Calculated properties

Rh9La3GeB2 (P-3m1, #164) was studied in r²SCAN, where its nearest neighbours (Rh–B) equals 2.09 Å, its nearest neighbours (Rh–Ge) equals 2.38 Å and its nearest neighbours (La–Rh) equals 3.05 Å.

BiGaPt2Zr2 (I-42d, #122) was studied in r²SCAN, where its percent change of axes for 1 percent of volume (a) equals 0.33 and its percent change of axes for 1 percent of volume (c) equals 0.34.

ZnTa2O6 (Imm2) was studied in r²SCAN, where its bulk modulus equals 192 GPa.

LaMn2Sn2 (I4/mmm) was studied in r²SCAN (remark: not the ground state), where its volume equals 24.2 Å³/atom.

Within optPBE-vdW, PbO2 (I41/amd, #141) ((100) in-plane biaxial strain of +2%) is found to have a density of states within about 0.2 eV of the Fermi level of 0.695 states/eV per atom, an energy relative to the unstrained cell of 6.084 meV/atom and a mean in-plane stress, positive in tension of 2.912 GPa.

Within r²SCAN+U, PuInKCl5 (P-1, #2) is found to have a net magnetic moment of 0.62 μB/atom.

Within r²SCAN, V4TiC4 (I4/m) is found to have a lowest optical phonon at the zone centre (negative if imaginary) of 212.4 cm⁻¹.

The (100) face of CoY2B10 (Pbam, #55) (outermost layer B, subsurface B and YB2) was studied in r²SCAN, where its work function equals 4.40 eV.

Within r²SCAN+U+rVV10, Cr3P4O16 (Cccm, #66) is found to have a states at the Fermi level of 0.31 per eV per atom.

Zn5Au7La (Imm2, #44) was studied in r²SCAN, where its absorption of a small sphere in water (400 to 700 nm) equals 19 μm²/μm³ and its absorption of a small sphere in water (700 to 1350 nm) equals 3.1 μm²/μm³.

Within r²SCAN + spin-orbit coupling, holes in monoclinic ZrO2 (P21/c) is found to have a highest power factor over relaxation time (300 K) of 14 ×10¹⁰ W/(m K² s), a highest power factor over relaxation time (600 K) of 28 ×10¹⁰ W/(m K² s) and a highest power factor over relaxation time (900 K) of 40 ×10¹⁰ W/(m K² s).

ordered Ba0.5Sr0.5SO3 (C2/c, #15) was studied in r²SCAN, where its elastic constant (C46) equals -0.8 GPa.

In4ZnAu3La2 (P-4m2, #115) was studied in r²SCAN, where its electrons per atom (filled shells, La 5d) equals 2.1, its band centre from the Fermi level (filled shells, La 5d) equals -2.07 eV, its electrons per atom (filled shells, La 4f) equals 0.1, its band centre from the Fermi level (filled shells, La 4f) equals -1.50 eV, its electrons per atom (filled shells, Au 5d) equals 9.6 and its band centre from the Fermi level (filled shells, Au 5d) equals -4.92 eV.

Within r²SCAN, Hf2La2O5S2 (I4/mmm, #139) (at a temperature of 600 K) is found to have a lattice thermal conductivity of 4.6 W/(m K), an isotopically pure lattice thermal conductivity of 4.6 W/(m K), a lattice thermal conductivity in 100 nm grains of 3.4 W/(m K), a lattice thermal diffusivity of 2.1 mm²/s, an isochoric heat capacity of 2.21 MJ/(m³ K) and a heat capacity weighted anharmonic linewidth percent of frequency of 3.9.

Within M11, C10H10Cl2ZnN6O2 (P-1, #2) is found to have a calculated band gap of 8.75 eV.

Within PET-OMat-S (machine-learned potential), ScCuSeTe (R3m, #160) (remark: without LO-TO splitting) is found to have a highest zone-center phonon frequency of 249 cm-1.

Within RS-DDH, NaCsS (R-3m, #166) is found to have a calculated band gap of 3.75 eV.

The (103) face of HfCrSbO6 (P21/c, #14) was studied in r²SCAN+U, where its surface energy equals 1.46 J/m2.

Sulfur replacing oxygen next to zirconium replacing gallium in monoclinic Ga2O3 was studied in PBE0, where its transition level above valence band (+3/+1) equals 1.68 eV.

SnGa12Y4 (Im-3m, #229) was studied in r²SCAN, where its mean Bader basin volume (Y) equals 16.5 Å³, its mean Bader basin volume (Ga) equals 20.5 Å³ and its mean Bader basin volume (Sn) equals 25.6 Å³.

PtIrBaO6 (P312, #149) was studied in OFR2, where its density of states within about 0.2 eV of the Fermi level equals 0.388 states/eV per atom, its spin polarisation near the Fermi level equals -3.44 % and its largest spin moment on one atom equals 1.138 μB.

Pd8VTi (P4/m, #83) was studied in GGA-PBEsol, where its volume equals 14.4 Å³/atom.

Ta3GdO9 (P21/m, #11) was studied in r²SCAN, where its formation energy equals -3.29 eV/atom.

Within r²SCAN with HSE06 band edges, nickel replacing zinc in cubic In2ZnS4 (Δμ at the growth limit of lowest defect ΔHf) is found to have a formation energy with Fermi level in mid gap of 0.44 eV.

Sc4PdZn2In (R-3m) was studied in r²SCAN, where its bulk modulus equals 87 GPa.

AlGaZnSe4 (I-4, #82) (at a temperature of 600 K) was studied in r²SCAN, where its frequency below which heat is carried in 100 nm grains (50%) equals 51 cm-1 and its frequency below which heat is carried in 100 nm grains (90%) equals 97 cm-1.

The (100) face of Mn2CrSrF8 (Cmmm, #65) (slab thickness = 3.5 Å) was studied in r²SCAN+rVV10 (remark: not the ground state), where its net magnetic moment equals 1.13 μB/atom.

Within r²SCAN, TiAl3 (I4/mmm) is found to have a density of 3.44 g/cm³, an energy above competing phases of -68 meV/atom, a cohesive energy of 4.31 eV/atom and a states at Fermi level of 0.31 per eV per atom. When TiAl3 (D0_22, I4/mmm) is measured, the density is 3.45 g/cm³.

Within r²SCAN, SnZnRb2Se4 (I-4, #82) is found to have a shear modulus of 9 GPa and a Young's modulus of 24 GPa.

Within r²SCAN+rVV10, La4CBi2 (P21/m, #11) is found to have an energy above hull of 62 meV/atom, a cohesive energy of 5.04 eV/atom, a density of 7.19 g/cm³ and a formation energy with spin-orbit coupling of -0.784 eV/atom.

Within r²SCAN, NiCo7 (Fm-3m, #225) is found to have a plasma frequency of 7.23 eV, a rms Fermi velocity of 5.27 ×10⁵ m/s, a resistivity times mean free path of 7.36 ×10⁻¹⁶ Ω m² and a spin polarisation of current of 64 %.

Sr6AsP2At3 (C2/m) (+2% uniaxial strain along [100]) was studied in GGA-PBEsol, where its energy relative to the unstrained cell equals 2.050 meV/atom and its uniaxial stress, positive in tension equals 0.970 GPa.